We ran r2SCAN meta-GGA on Ca₂CN₂Cl₂ (C2/m, #12) (remark: doubtful) and found that its hole mass (harmonic mean over directions) is 1.731 m_e. We ran r2SCAN+rVV10 on Cs₂IrOCl₅ (Cmcm, #63) and found that its vibrational free energy (50 K) is 31 meV/atom, its vibrational free energy (100 K) is 24 meV/atom, its vibrational free energy (200 K) is 0.0 meV/atom, its vibrational free energy (298 K) is -35 meV/atom, its vibrational free energy (600 K) is -186 meV/atom and its vibrational free energy (1000 K) is -444 meV/atom. When zinc gallium oxide (Zn₂Ga₂O₅) (R3m, #160) is calculated with HSE06 hybrid DFT, the calculated band gap is 3.0 eV. When intermetallic MnPtAl (P6₃/mmc, #194) is calculated with r2SCAN meta-GGA (remark: metallic, and in good metals electrons carry most of the heat), the electronic thermal conductivity by Wiedemann Franz at 300 K (PBEsol) is 56 W/(m K), the bulk over shear modulus is 2.80, the longitudinal sound speed is 4.68 km/s, the transverse sound speed is 2.30 km/s, the mean sound speed is 2.59 km/s, the Debye temperature is 313 K and the minimum lattice thermal conductivity is 0.85 W/(m K). When lanthanum nickel gallium silicide (La₂Ni₆GaSi) (C2/m, #12) is calculated with r2SCAN meta-GGA, the reflectance (450 nm) is 50 %, the reflectance (550 nm) is 58 %, the reflectance (633 nm) is 64 % and the reflectance (650 nm) is 65 %. We ran r2SCAN+U on NiGeF₆ (R3̄, #148) and found that its mean phonon frequency (Ni) is 230 cm-1, its mean phonon frequency (Ge) is 318 cm-1 and its mean phonon frequency (F) is 347 cm-1. We ran DD-RSH-CAM on nitrogen incorporated on the sulfur sublattice in AsSF (P2₁/m, #11) (remark: further charges may be stable) and found that its transition level above valence band (0/-1) is 1.94 eV and its transition level below conduction band (0/-1) is 2.30 eV. When intermetallic Y₅Ni₂Pd (I4/mcm, #140) is calculated with r2SCAN meta-GGA, the mean Bader charge (Y) is 1.32 e, the mean Bader charge (Ni) is -2.01 e and the mean Bader charge (Pd) is -2.51 e. We ran r2SCAN + SOC on holes in FeGeSe (P21/c) (remark: The undoped crystal's own electrons and holes change the coefficient by 10 μV/K or more up to 10²⁰ per cm³ at 600 K and up to 10²⁰ at 900 K, and the second set's often at heavier doping and lower temperature too. Those values, of which some even have their sign reversed, hang on the gap, and on giving electrons and holes the same relaxation time. r2SCAN usually makes a gap too narrow) and found that its Seebeck coefficient at 900 K (doping 1e+18 per cm³) is -144 μV/K, its Seebeck coefficient at 900 K (doping 1e+19 per cm³) is -124 μV/K, its Seebeck coefficient at 900 K (doping 1e+20 per cm³) is 94 μV/K and its Seebeck coefficient at 900 K (doping 1e+21 per cm³) is 257 μV/K. When intermetallic Zr₆Rh₅Cu (Immm, #71) is calculated with r2SCAN meta-GGA, the states at the Fermi level is 1.00 per eV per atom. When intermetallic Ba₂AgIn₃Al₄ (P4̄m2, #115) is calculated with r2SCAN meta-GGA, the interband ε2 (3 eV) is 16 and the interband ε2 (5 eV) is 4.6. When ytterbium vanadium oxide (YbVO₃) (P1̄, #2) is calculated with r2SCAN+U, the reflectance (450 nm) is 16 %, the reflectance (550 nm) is 12 %, the reflectance (633 nm) is 10 % and the reflectance (650 nm) is 11 %. When arsenic incorporated on the sulfur sublattice in InSiS₃ (C2/m, #12) (4i site at (0.43, 0, 0.74), under the growth conditions most favorable for the defect) is calculated with r2SCAN+rVV10 with HSE06 band edges, the formation energy with Fermi level in mid gap is 1.03 eV. When intermetallic Y₂Cu₃Ga (Fmmm, #69) is calculated with r2SCAN meta-GGA, the resistivity times mean free path along worst axis is 15.0 ×10⁻¹⁶ Ω m². When strontium vanadium oxide (SrVO₃) (P2₁/m, #11) is calculated with r2SCAN+U and HSE06, the strongest infrared line is 642 cm-1, the strongest infrared line's intensity is 1974 km/mol, the total infrared intensity is 4805 km/mol and the highest polar longitudinal frequency is 894 cm-1. We ran r2SCAN meta-GGA on intermetallic Pt₄Cu₄Au₅ (I4/m, #87) and found that its states at Fermi level with spin-orbit coupling is 0.39 per eV per atom.